We ran r2SCAN on Rh5Ir6Zn [Immm] and found that its energy above hull is 67 meV/atom, its cohesive energy is 5.98 eV/atom, its states at Fermi level is 1.06 per eV per atom, its unenhanced Sommerfeld coefficient is 30.0 mJ/(mol K²), its density is 17.2 g/cm³ and its formation energy with spin-orbit coupling is -0.040 eV/atom.

When NiPdCuAl [F-43m] is calculated with r2SCAN, the energy above hull is 63 meV/atom, the cohesive energy is 4.51 eV/atom, the states at Fermi level is 0.50 per eV per atom, the unenhanced Sommerfeld coefficient is 4.72 mJ/(mol K²) and the density is 8.49 g/cm³.

When HfZrS [C2/m] is calculated with r2SCAN, the energy above hull is 48 meV/atom, the cohesive energy is 6.19 eV/atom, the states at Fermi level is 0.27 per eV per atom, the unenhanced Sommerfeld coefficient is 1.95 mJ/(mol K²), the density is 8.43 g/cm³ and the formation energy with spin-orbit coupling is -1.191 eV/atom.

When BiZnF6 [R-3] is calculated with r2SCAN, the energy above hull is 53 meV/atom, the cohesive energy is 3.44 eV/atom, the states at Fermi level is 0.27 per eV per atom, the unenhanced Sommerfeld coefficient is 5.12 mJ/(mol K²), the density is 5.23 g/cm³ and the formation energy with spin-orbit coupling is -2.243 eV/atom.

We ran r2SCAN on ordered BaPd3Ga0.5Al0.5 [R-3m] and found that its energy above hull is 84 meV/atom, its cohesive energy is 4.17 eV/atom, its states at Fermi level is 0.09 per eV per atom, its unenhanced Sommerfeld coefficient is 1.05 mJ/(mol K²) and its density is 7.66 g/cm³.

We ran r2SCAN on BaCaPdAu [R3m] and found that its energy above hull is 74 meV/atom, its cohesive energy is 3.58 eV/atom, its states at Fermi level is 0.44 per eV per atom, its unenhanced Sommerfeld coefficient is 4.12 mJ/(mol K²), its density is 6.89 g/cm³ and its formation energy with spin-orbit coupling is -0.658 eV/atom.

We ran r²SCAN+rVV10 on MnSeI [Pmmn] and found that its energy above hull is 72 meV/atom, its cohesive energy is 3.22 eV/atom, its states at Fermi level is 0.65 per eV per atom, its unenhanced Sommerfeld coefficient is 4.62 mJ/(mol K²), its density is 5.17 g/cm³ and its formation energy with spin-orbit coupling is -0.671 eV/atom.

When TaCoGa [P-6m2] is calculated with r2SCAN, the energy above hull is 154 meV/atom, the cohesive energy is 5.37 eV/atom, the states at Fermi level is 0.54 per eV per atom, the unenhanced Sommerfeld coefficient is 3.81 mJ/(mol K²), the density is 12.22 g/cm³ and the formation energy with spin-orbit coupling is -0.200 eV/atom.

We ran r2SCAN on V4P3 [Cmcm] and found that its energy above hull is 0.0 meV/atom, its cohesive energy is 5.06 eV/atom, its states at Fermi level is 0.57 per eV per atom, its unenhanced Sommerfeld coefficient is 9.31 mJ/(mol K²) and its density is 5.33 g/cm³.

When CaAg8In4 [I4/mmm] is calculated with r2SCAN, the energy above hull is 80 meV/atom, the cohesive energy is 2.76 eV/atom, the states at Fermi level is 0.30 per eV per atom, the unenhanced Sommerfeld coefficient is 9.2 mJ/(mol K²) and the density is 8.50 g/cm³.

We ran r2SCAN on Zr3VPd12 [P4/mmm] and found that its energy above hull is 3 meV/atom, its cohesive energy is 5.14 eV/atom, its states at Fermi level is 0.16 per eV per atom, its unenhanced Sommerfeld coefficient is 6.1 mJ/(mol K²) and its density is 10.6 g/cm³.

We ran r²SCAN+rVV10 on SrScAs [P4/nmm] and found that its energy above hull is 86 meV/atom, its cohesive energy is 4.13 eV/atom, its states at Fermi level is 0.56 per eV per atom, its unenhanced Sommerfeld coefficient is 3.96 mJ/(mol K²) and its density is 3.92 g/cm³.

We ran r2SCAN on Sc11Ir4Ga9 [Cmmm] and found that its energy above hull is 37 meV/atom, its cohesive energy is 4.90 eV/atom, its states at Fermi level is 0.45 per eV per atom, its unenhanced Sommerfeld coefficient is 25.7 mJ/(mol K²), its density is 7.15 g/cm³ and its formation energy with spin-orbit coupling is -0.794 eV/atom.

When Sr6Ca2Mn3Fe5O24 [P2] is calculated with r²SCAN+U, the energy above hull is 30 meV/atom, the states at Fermi level is 0.11 per eV per atom, the unenhanced Sommerfeld coefficient is 10.0 mJ/(mol K²) and the density is 5.35 g/cm³.

We ran r2SCAN on SrIrAl3 [Imma] and found that its energy above hull is 70 meV/atom, its cohesive energy is 4.56 eV/atom, its states at Fermi level is 0.27 per eV per atom, its unenhanced Sommerfeld coefficient is 3.20 mJ/(mol K²), its density is 5.59 g/cm³ and its formation energy with spin-orbit coupling is -0.613 eV/atom.

When Ho6Zn23 [Fm-3m] is calculated with r2SCAN, the energy above hull is 17 meV/atom, the states at Fermi level is 0.30 per eV per atom, the unenhanced Sommerfeld coefficient is 20.6 mJ/(mol K²) and the density is 8.48 g/cm³.

When RhPd4Cu5 [P4/mmm] is calculated with r2SCAN, the energy above hull is 44 meV/atom, the cohesive energy is 4.20 eV/atom, the states at Fermi level is 0.58 per eV per atom, the unenhanced Sommerfeld coefficient is 13.7 mJ/(mol K²) and the density is 10.68 g/cm³.

When Ti4Fe [I4/mmm] is calculated with r2SCAN, the energy above hull is 61 meV/atom, the cohesive energy is 4.71 eV/atom, the states at Fermi level is 0.86 per eV per atom, the unenhanced Sommerfeld coefficient is 10.10 mJ/(mol K²) and the density is 5.33 g/cm³.

We ran r2SCAN on Y5Al2As [I4/mcm] and found that its energy above hull is 90 meV/atom, its cohesive energy is 4.45 eV/atom, its states at Fermi level is 0.77 per eV per atom, its unenhanced Sommerfeld coefficient is 14.48 mJ/(mol K²) and its density is 4.65 g/cm³.

We ran r2SCAN on TiFeGa [P-62m] and found that its energy above hull is 114 meV/atom, its cohesive energy is 4.32 eV/atom, its states at Fermi level is 0.48 per eV per atom, its unenhanced Sommerfeld coefficient is 3.42 mJ/(mol K²) and its density is 6.81 g/cm³.

We ran r2SCAN on Ca2LaNi6Zn9 [P6/mmm] and found that its energy above hull is 0.0 meV/atom, its cohesive energy is 3.07 eV/atom, its states at Fermi level is 0.65 per eV per atom, its unenhanced Sommerfeld coefficient is 27.5 mJ/(mol K²) and its density is 6.88 g/cm³.

When Hf4NiPt [I422] is calculated with r2SCAN, the energy above hull is 25 meV/atom, the cohesive energy is 6.53 eV/atom, the states at Fermi level is 0.75 per eV per atom, the unenhanced Sommerfeld coefficient is 10.56 mJ/(mol K²), the density is 14.29 g/cm³ and the formation energy with spin-orbit coupling is -0.573 eV/atom.

When CaNi2Si3 [C2/m] is calculated with r2SCAN, the energy above hull is 54 meV/atom, the cohesive energy is 4.76 eV/atom, the states at Fermi level is 0.24 per eV per atom, the unenhanced Sommerfeld coefficient is 3.42 mJ/(mol K²) and the density is 4.61 g/cm³.

We ran r2SCAN on CrPd3H [Pm-3m] and found that its energy above hull is 0.0 meV/atom, its cohesive energy is 3.77 eV/atom, its states at Fermi level is 0.58 per eV per atom, its unenhanced Sommerfeld coefficient is 6.85 mJ/(mol K²) and its density is 9.96 g/cm³.

When Ti3Cu3Ga2 [Pmmm] is calculated with r2SCAN, the energy above hull is 80 meV/atom, the cohesive energy is 4.18 eV/atom, the states at Fermi level is 0.50 per eV per atom, the unenhanced Sommerfeld coefficient is 9.36 mJ/(mol K²) and the density is 6.90 g/cm³.

We ran r2SCAN on Mg3NiAu4 [P4/mmm] and found that its energy above hull is 65 meV/atom, its cohesive energy is 3.36 eV/atom, its states at Fermi level is 0.40 per eV per atom, its unenhanced Sommerfeld coefficient is 7.52 mJ/(mol K²), its density is 11.57 g/cm³ and its formation energy with spin-orbit coupling is -0.433 eV/atom.

We ran r²SCAN+rVV10 on Ag3PuI2Cl6 [C2/m] and found that its energy above hull is 54 meV/atom, its cohesive energy is 3.12 eV/atom, its states at Fermi level is 0.51 per eV per atom, its unenhanced Sommerfeld coefficient is 14.4 mJ/(mol K²), its density is 5.20 g/cm³ and its formation energy with spin-orbit coupling is -1.126 eV/atom.

We ran r2SCAN on Nd5Ni6In11 [Cmmm] and found that its energy above hull is 0.0 meV/atom, its states at Fermi level is 0.36 per eV per atom, its unenhanced Sommerfeld coefficient is 18.9 mJ/(mol K²) and its density is 8.30 g/cm³.

We ran r2SCAN on ZrCo2Si2 [I4/mmm] and found that its energy above hull is 0.0 meV/atom, its cohesive energy is 5.64 eV/atom, its states at Fermi level is 0.41 per eV per atom, its unenhanced Sommerfeld coefficient is 4.90 mJ/(mol K²) and its density is 6.63 g/cm³.

When Hf3Rh4Cu [Pmmm] is calculated with r2SCAN, the energy above hull is 0.0 meV/atom, the cohesive energy is 6.44 eV/atom, the states at Fermi level is 0.28 per eV per atom, the unenhanced Sommerfeld coefficient is 5.20 mJ/(mol K²), the density is 13.14 g/cm³ and the formation energy with spin-orbit coupling is -0.849 eV/atom.

When Ag2ZnIn [P4/mmm] is calculated with r2SCAN, the energy above hull is 53 meV/atom, the cohesive energy is 2.41 eV/atom, the states at Fermi level is 0.21 per eV per atom, the unenhanced Sommerfeld coefficient is 1.96 mJ/(mol K²) and the density is 9.22 g/cm³.

We ran r2SCAN on Hf5Co2 [C2/c] and found that its energy above hull is 78 meV/atom, its cohesive energy is 6.05 eV/atom, its states at Fermi level is 0.75 per eV per atom, its unenhanced Sommerfeld coefficient is 12.46 mJ/(mol K²), its density is 12.64 g/cm³ and its formation energy with spin-orbit coupling is -0.166 eV/atom.